DFT results

Formula	Space group	Method	Remark	Result
Sc<sub>3</sub>NiZn<sub>2</sub> intermetallic	P2/m, no. 10	HISS	-	unit cell volume (6 atoms) 106.1 Å³; volume per atom 17.69 Å³
vanadium aluminum oxide V<sub>2</sub>AlO<sub>4</sub>	Imma, no. 74	PBEsol	-	unit cell volume 283.4 Å³; number of formula units Z 4; volume per atom 10.12 Å³
cubic Mn<sub>3</sub>Ga	Fm-3m, no. 225	PBEsol	not the ground state	unit cell volume (Z = 4) 180.4 Å³; volume per atom 11.28 Å³
Fe<sub>2</sub>AsSe<sub>3</sub>	Pm, no. 6	r2SCAN	-	unit cell volume (6 atoms) 98.82 Å³; volume per atom 16.47 Å³
Ta<sub>3</sub>Nb<sub>2</sub>Ru<sub>3</sub> intermetallic	Cmmm, no. 65	PBEsol	-	unit cell volume (16 atoms) 254.3 Å³
Ta<sub>2</sub>Ni<sub>2</sub>AlIn intermetallic	P-4m2, no. 115	PBEsol	-	unit cell volume 98.39 Å³; number of atoms in the cell 6
ordered BaTe<sub>0.75</sub>Se<sub>0.25</sub>	Pm-3m, no. 221	PET-OMAD-S (machine-learned potential)	-	unit cell volume (8 atoms) 322.8 Å³; volume per atom 40.35 Å³
sodium scandium hafnium oxide NaScHfO<sub>4</sub>	Amm2, no. 38	r2SCAN	-	unit cell volume 339.1 Å³; number of formula units Z 4; volume per atom 12.11 Å³
iron cobalt indium nitride FeCo<sub>2</sub>InN	P4/mmm, no. 123	AM05	-	unit cell volume (5 atoms) 54.73 Å³
ordered Ba<sub>0.5</sub>Ca<sub>1.5</sub>Ag	P4mm, no. 99	PBEsol	-	unit cell volume 190.9 Å³; number of atoms in the cell 6
AlSbO<sub>4</sub>	I4<sub>1</sub>md, no. 109	r²SCAN+rVV10	-	unit cell volume 243.6 Å³; number of atoms in the cell 24; volume per atom 10.15 Å³
beta-LiAsSe<sub>2</sub>	-	PBEsol	-	unit cell volume 331.1 Å³; number of atoms in the cell 16
Li2GeSe2Te	Imm2	r2SCAN	-	unit cell volume (12 atoms) 310.0 Å³
P<sub>4</sub>S<sub>9</sub>	P2<sub>1</sub>/c, no. 14	rVV10	-	unit cell volume 1291 Å³; number of atoms in the cell 52
magnesium zinc oxide MgZn<sub>2</sub>O<sub>3</sub>	I-4m2, no. 119	PBEsol	-	unit cell volume 142.2 Å³; number of atoms in the cell 12; volume per atom 11.85 Å³
La<sub>6</sub>BiP<sub>2</sub>Te<sub>3</sub>	C2/m, no. 12	r²SCAN+rVV10	-	unit cell volume (24 atoms) 769.4 Å³; volume per atom 32.06 Å³
InGa2AlSb4	R3m	vdW-DF3-opt1	-	unit cell volume (hexagonal axes) 728.3 Å³; number of atoms in the cell 24
rubidium cesium niobium oxide Rb<sub>2</sub>CsNbO<sub>4</sub>	I-4, no. 82	r2SCAN	-	unit cell volume 407.2 Å³; number of atoms in the cell 16; volume per atom 25.45 Å³
La2CeAu3Te3	P-62m, no. 189	PBE	-	unit cell volume 260.0 Å³; number of atoms in the cell 9
tungsten chromium oxide W<sub>2</sub>CrO<sub>9</sub>	Cmmm, no. 65	PET-MAD-S 1.6 (machine-learned potential)	-	unit cell volume (Z = 2) 340.4 Å³
NbS<sub>2</sub>Cl<sub>2</sub>	C2/m, no. 12	PBEsol	-	unit cell volume (20 atoms) 457.4 Å³; volume per atom 22.87 Å³
InGa7Te3Se5	P3m1	LDA	-	unit cell volume 422.8 Å³; number of atoms in the cell 16
Sc5C	R-3m	r2SCAN	-	unit cell volume (hexagonal axes, 18 atoms) 390.4 Å³
Nb2V3P2	C2/m	r2SCAN	-	unit cell volume (14 atoms) 197.4 Å³; volume per atom 14.10 Å³